α-V2O5 (space group Pmmn), silicon-for-vanadium substitution; r2SCAN+rVV10 with HSE06 band edges; unpaired electron number in the q = +2 state: 1; unpaired electron number in the q = +1 state: 0.00; unpaired electron number in the q = 0 state: 1; unpaired electron number in the q = -1 state: 0.00